cubic GaAs / RPBE+D3 / conventional cell volume 187.2 Å³ / number of formula units Z 4 / volume per atom 23.40 Å³
VWSe2S2 [P-6m2] / r²SCAN+rVV10 / conventional cell volume 115.4 Å³ / number of atoms in the cell 6
Mg3ZnO4 [Pmmm] / WC / conventional cell volume 76.46 Å³ / number of atoms in the cell 8
Sr2CrOsO6 [P4/nnc] / r²SCAN+U / conventional cell volume (Z = 4) 476.8 Å³ / volume per atom 11.92 Å³
TiRu3 [Pm-3m] / HISS / conventional cell volume (Z = 1) 54.44 Å³ / volume per atom 13.61 Å³
α-Li2O / PBEsol / conventional cell volume 96.42 Å³ / number of atoms in the cell 12
Al6P4SbAs [Cm] / PBE+D3(BJ) / conventional cell volume (Z = 2) 531.5 Å³ / volume per atom 22.15 Å³
IrRuPt2O8 [Immm] / HSEsol (remark: doubtful) / conventional cell volume (Z = 2) 248.7 Å³ / volume per atom 10.36 Å³
Co3Ru3Ni2 [Pmm2] / PET-OMat-S (machine-learned potential) / conventional cell volume 94.15 Å³ / number of atoms in the cell 8 / volume per atom 11.77 Å³
B2 ZrIr / BLYP / conventional cell volume (2 atoms) 37.58 Å³ / volume per atom 18.79 Å³
Nb3Co2Au3 [P4/mmm] / r2SCAN / conventional cell volume (Z = 1) 127.9 Å³ / volume per atom 15.99 Å³
bct Sn [I4/mmm] / WC / conventional cell volume (2 atoms) 52.78 Å³ / volume per atom 26.39 Å³
SbAuNiSn [P3m1] / PET-OMat-S (machine-learned potential) / conventional cell volume 81.79 Å³ / number of atoms in the cell 4
Si2CGe [P3m1] / LDA / conventional cell volume 58.49 Å³ / number of formula units Z 1 / volume per atom 14.62 Å³
Ge2S3Se [P3m1] / PBE+D3(BJ) / conventional cell volume 120.4 Å³ / number of formula units Z 1 / volume per atom 20.06 Å³
TiPt3CuAg [Pm] / HSE06 / conventional cell volume (6 atoms) 89.17 Å³